Simulation summary

With r2SCAN with HSE06 band edges, we obtain for the Si_N defect in Be2PN3 (space group Cmc21) (4a site, fractional coordinates 0, 0.35, 0.86, growth limit where the defect forms most readily) (remark: further charges may be stable) an E_form at the VBM (q = +2) of 3.63 eV, an E_form at the VBM (q = +1) of 5.92 eV, an E_form at the VBM (q = 0) of 8.37 eV and an E_form at the VBM (q = -1) of 12.13 eV. Calculations on the Vac_O defect in S2I2O11 (space group P21/c) (Wyckoff position 4e at (0.08, 0.67, 0.68), chemical potentials fixed by the host's decomposition products) with r2SCAN+rVV10 with HSE06 band edges (remark: further charges may be stable) yield an E_form at the VBM (q = +2) of -2.54 eV, an E_form at the VBM (q = +1) of -0.93 eV and an E_form at the VBM (q = 0) of 0.53 eV. Calculations on the La_Hg defect in Mg2HgS3 (space group Fdd2) (growth conditions giving the lowest defect formation energy) with r2SCAN with HSE06 band edges yield an E_form at the VBM (q = +1) of -0.28 eV and an E_form at the VBM (q = -1) of 4.97 eV. Calculations on the Sr_Ag defect in Ca2AgBiS4 (space group Fmm2) (growth conditions giving the lowest defect formation energy) with r2SCAN with HSE06 band edges yield an E_form at the VBM (q = +1) of -0.54 eV and an E_form at the VBM (q = 0) of 0.76 eV. With r2SCAN with HSE06 band edges, we obtain for the Al_Zn defect in ZnO (space group P63mc) (2b site (1/3, 2/3, 0.17), under the growth conditions most favorable for the defect) (remark: further charges may be stable) an E_form at the VBM (q = +1) of -2.28 eV. Calculations on the H_i defect in NaErS2 (space group R-3m) (growth conditions giving the lowest defect formation energy) with r2SCAN with HSE06 band edges yield an E_form at the VBM (q = +1) of 0.14 eV and an E_form at the VBM (q = -1) of 4.31 eV. Calculations on Te on Al's site in AgAl3As2Te2 (space group P-4m2) (site 2f at 0.5 0.5 0.28, in the growth that favours it most) with r2SCAN+rVV10 with HSE06 band edges yield an E_form at the VBM (q = +1) of 1.70 eV, an E_form at the VBM (q = 0) of 2.08 eV, an E_form at the VBM (q = -1) of 2.52 eV, an E_form at the VBM (q = -2) of 3.81 eV and an E_form at the VBM (q = -3) of 5.50 eV. With r2SCAN with HSE06 band edges, we obtain for the Li_Zn defect in ZnV2O6 (space group Pbcn) (growth conditions giving the lowest defect formation energy) an E_form at the VBM (q = -1) of 2.46 eV. Calculations on the H_i defect in Y4C7 (space group P21/c) (growth conditions giving the lowest defect formation energy) with r2SCAN with HSE06 band edges yield an E_form at the VBM (q = +1) of -0.53 eV, an E_form at the VBM (q = 0) of 0.64 eV and an E_form at the VBM (q = -1) of 2.26 eV. With r2SCAN with HSE06 band edges, we obtain for O on N's site in Zn2GeSiN4 (space group P21) (site 2a at 0.06 0.34 0.9, in equilibrium with the phases into which the crystal would decompose) an E_form at the VBM (q = +1) of -1.83 eV, an E_form at the VBM (q = 0) of 2.28 eV and an E_form at the VBM (q = -1) of 7.07 eV. With r2SCAN+rVV10 with HSE06 band edges, we obtain for interstitial Te in CuAlTe2 (space group I-42d) (in the growth that favours it most) an E_form at the VBM (q = +2) of 2.68 eV, an E_form at the VBM (q = +1) of 2.61 eV, an E_form at the VBM (q = 0) of 2.69 eV, an E_form at the VBM (q = -1) of 4.18 eV and an E_form at the VBM (q = -2) of 6.04 eV. With r2SCAN with HSE06 band edges, we obtain for the Vac_Ga defect in Sr2GaNbO6 (space group I4/m) (growth conditions giving the lowest defect formation energy) an E_form at the VBM (q = +1) of 3.82 eV, an E_form at the VBM (q = 0) of 5.37 eV, an E_form at the VBM (q = -1) of 7.17 eV and an E_form at the VBM (q = -3) of 8.90 eV. With r2SCAN+rVV10 with HSE06 band edges, we obtain for the F_Se defect in In2Se3 (space group Imm2) (2a site, fractional coordinates 0, 0, 0.28, growth limit where the defect forms most readily) an E_form at the VBM (q = +1) of 0.10 eV and an E_form at the VBM (q = -1) of 2.28 eV. With r2SCAN with HSE06 band edges, we obtain for the Vac_O defect in Sc2WO6 (space group P42/mnm) (4f position, fractional coordinates 0.29, 0.29, 0, optimal growth conditions for forming this defect) (remark: further charges may be stable) an E_form at the VBM (q = +2) of -3.49 eV and an E_form at the VBM (q = +1) of -0.46 eV. With r2SCAN with HSE06 band edges, we obtain for the Ba_i defect in Ba3AlF9 (space group Pnma) (growth conditions giving the lowest defect formation energy) an E_form at the VBM (q = +2) of -8.61 eV. With r2SCAN with HSE06 band edges, we obtain for the Vac_O defect in BaSr4Ti5O15 (space group P4/mmm) (Wyckoff position 2h (0.5, 0.5, 0.2), at the chemical potential limit most favourable to the defect) (remark: further charges may be stable; The perfect crystal gains by a distortion that a defect or a carrier set off in another calculation, so it is probably unstable at 0 K, and these numbers are for the undistorted form) an E_form at the VBM (q = +2) of -6.59 eV, an E_form at the VBM (q = +1) of -3.31 eV and an E_form at the VBM (q = 0) of -0.02 eV.